DFT results

crystal & space group & functional & result \\
\hline
Sr2Al2Si3 & C2/m & DFT-r2SCAN & unit-cell volume 686.6 Å³; number of atoms in the cell 28 \\
orthorhombic Ge2Pt7Y3 & No. 65 & DFT-r2SCAN & unit-cell volume (24 atoms) 445.2 Å³ \\
trigonal Bi2F4S & No. 164 & r²SCAN+rVV10 & unit-cell volume (7 atoms) 133.5 Å³; volume per atom 19.07 Å³ \\
CuInSiTe4 & I-4 & DFT-r2SCAN & unit-cell volume (Z = 2) 443.2 Å³ \\